formula & space group & system & method & remark & result \\
\hline
UNa2F8 & I4/mmm & conduction electrons & HSE06 + SOC & The electrons are so heavy that they may hop rather than move in bands, which the calculation assumes & Seebeck coefficient at 300 K (doping 1e+18 per cm³) -859 μV/K; Seebeck coefficient at 300 K (doping 1e+19 per cm³) -660 μV/K; Seebeck coefficient at 300 K (doping 1e+20 per cm³) -462 μV/K; Seebeck coefficient at 300 K (doping 1e+21 per cm³) -261 μV/K \\
ZnCaSbF & P4/nmm & p-type conduction & r2SCAN + SOC & The undoped crystal's own electrons and holes change the coefficient by 10 μV/K or more up to 10¹⁹ per cm³ at 600 K and up to 10¹⁹ at 900 K, and the second set's often at heavier doping and lower temperature too. Those values, of which some even have their sign reversed, hang on the gap, and on giving electrons and holes the same relaxation time. r2SCAN usually makes a gap too narrow. HSE06 gives these bands a gap of 0.76 eV & Seebeck coefficient at 300 K (doping 1e+18 per cm³) 476 μV/K; Seebeck coefficient at 300 K (doping 1e+19 per cm³) 281 μV/K; Seebeck coefficient at 300 K (doping 1e+20 per cm³) 139 μV/K; Seebeck coefficient at 300 K (doping 1e+21 per cm³) 58 μV/K \\
ordered Cd0.5Zn0.5S & P-4m2 & conduction electrons & HSE06 + SOC & - & Seebeck coefficient at 300 K (doping 1e+18 per cm³) -280 μV/K; Seebeck coefficient at 300 K (doping 1e+19 per cm³) -111 μV/K; Seebeck coefficient at 300 K (doping 1e+20 per cm³) -29 μV/K \\
HgCsBr3 & P3_121 & p-type conduction & r2SCAN + SOC & - & Seebeck coefficient at 300 K (doping 1e+18 per cm³) 589 μV/K; Seebeck coefficient at 300 K (doping 1e+19 per cm³) 391 μV/K; Seebeck coefficient at 300 K (doping 1e+20 per cm³) 200 μV/K; Seebeck coefficient at 300 K (doping 1e+21 per cm³) 32 μV/K \\
hydrogen trititanate & C2/m & p-type conduction & HSE06 + SOC & The holes are so heavy that they may hop rather than move in bands, which the calculation assumes & Seebeck coefficient at 300 K (doping 1e+18 per cm³) 784 μV/K; Seebeck coefficient at 300 K (doping 1e+19 per cm³) 586 μV/K; Seebeck coefficient at 300 K (doping 1e+20 per cm³) 388 μV/K; Seebeck coefficient at 300 K (doping 1e+21 per cm³) 192 μV/K \\
RbNa2BO3 & Pmmn & electrons & r2SCAN + SOC & - & Seebeck coefficient at 300 K (doping 1e+18 per cm³) -396 μV/K; Seebeck coefficient at 300 K (doping 1e+19 per cm³) -206 μV/K; Seebeck coefficient at 300 K (doping 1e+20 per cm³) -65 μV/K \\
aluminum arsenate & I-4 & conduction electrons & r2SCAN + SOC & - & Seebeck coefficient at 300 K (doping 1e+18 per cm³) -418 μV/K; Seebeck coefficient at 300 K (doping 1e+19 per cm³) -227 μV/K; Seebeck coefficient at 300 K (doping 1e+20 per cm³) -76 μV/K \\
LiH3As2O7 & C2/m & conduction electrons & r2SCAN + SOC & - & Seebeck coefficient at 300 K (doping 1e+18 per cm³) -416 μV/K; Seebeck coefficient at 300 K (doping 1e+19 per cm³) -224 μV/K; Seebeck coefficient at 300 K (doping 1e+20 per cm³) -75 μV/K \\
GaHg2CuSe4 & I-42m & p-type conduction & r2SCAN + SOC & The undoped crystal's own electrons and holes change the coefficient by 10 μV/K or more up to 10¹⁹ per cm³ at 300 K, up to 10²⁰ at 600 K and up to 10²⁰ at 900 K, and the second set's often at heavier doping and lower temperature too. Those values, of which some even have their sign reversed, hang on the gap, and on giving electrons and holes the same relaxation time. r2SCAN can close a real gap & Seebeck coefficient at 300 K (doping 1e+18 per cm³) -59 μV/K; Seebeck coefficient at 300 K (doping 1e+19 per cm³) 118 μV/K; Seebeck coefficient at 300 K (doping 1e+20 per cm³) 156 μV/K; Seebeck coefficient at 300 K (doping 1e+21 per cm³) 73 μV/K \\
silica & Cc & conduction electrons & r2SCAN + SOC & - & Seebeck coefficient at 300 K (doping 1e+18 per cm³) -418 μV/K; Seebeck coefficient at 300 K (doping 1e+19 per cm³) -226 μV/K; Seebeck coefficient at 300 K (doping 1e+20 per cm³) -75 μV/K \\
MgPt(BO3)2 & R-3 & electrons & r2SCAN + SOC & - & Seebeck coefficient at 300 K (doping 1e+18 per cm³) -785 μV/K; Seebeck coefficient at 300 K (doping 1e+19 per cm³) -587 μV/K; Seebeck coefficient at 300 K (doping 1e+20 per cm³) -389 μV/K; Seebeck coefficient at 300 K (doping 1e+21 per cm³) -195 μV/K \\
Mg5Si2O8F2 & P2_1/c & p-type conduction & r2SCAN + SOC & - & Seebeck coefficient at 300 K (doping 1e+18 per cm³) 704 μV/K; Seebeck coefficient at 300 K (doping 1e+19 per cm³) 505 μV/K; Seebeck coefficient at 300 K (doping 1e+20 per cm³) 308 μV/K; Seebeck coefficient at 300 K (doping 1e+21 per cm³) 121 μV/K \\
MgZn2Te3 & Cc & electrons & HSE06 + SOC & - & Seebeck coefficient at 300 K (doping 1e+18 per cm³) -248 μV/K; Seebeck coefficient at 300 K (doping 1e+19 per cm³) -90 μV/K; Seebeck coefficient at 300 K (doping 1e+20 per cm³) -41 μV/K \\
Na3BiO(OH)4·2H2O & P-1 & p-type conduction & r2SCAN + SOC & The holes are so heavy that they may hop rather than move in bands, which the calculation assumes & Seebeck coefficient at 300 K (doping 1e+18 per cm³) 768 μV/K; Seebeck coefficient at 300 K (doping 1e+19 per cm³) 570 μV/K; Seebeck coefficient at 300 K (doping 1e+20 per cm³) 371 μV/K; Seebeck coefficient at 300 K (doping 1e+21 per cm³) 173 μV/K \\
BiSiF7 & P2_1 & p-type conduction & HSE06 + SOC & - & Seebeck coefficient at 300 K (doping 1e+18 per cm³) 620 μV/K; Seebeck coefficient at 300 K (doping 1e+19 per cm³) 422 μV/K; Seebeck coefficient at 300 K (doping 1e+20 per cm³) 229 μV/K; Seebeck coefficient at 300 K (doping 1e+21 per cm³) 74 μV/K \\
PdPbF4 & I4/mcm & p-type conduction & HSE06 + SOC & - & Seebeck coefficient at 300 K (doping 1e+18 per cm³) 521 μV/K; Seebeck coefficient at 300 K (doping 1e+19 per cm³) 326 μV/K; Seebeck coefficient at 300 K (doping 1e+20 per cm³) 147 μV/K \\